Computed values

With DFT-r2SCAN, we obtain for monoclinic Sr2AlGeAs in P21/m a mean As NN distance of 2.365 Å.